Calculated properties

When ZnPO3F [P-1] is calculated with r2SCAN meta-GGA, the elastic constant (C44) is 5.3 GPa, the elastic constant (C55) is 25.6 GPa, the elastic constant (C66) is 28.9 GPa, the elastic constant (C14) is -7.1 GPa, the elastic constant (C15) is -1.2 GPa and the elastic constant (C16) is -7.0 GPa. We ran r²SCAN+D3(BJ)-ATM on ScCa2O3Cl [P4/nmm] and found that its lowest optical phonon at the zone centre (negative if imaginary) is -112.7 cm⁻¹, its mean electronic relative permittivity is 3.654, its long-wavelength refractive index (mean over directions) is 1.912 and its birefringence (extraordinary less ordinary index) is -0.001.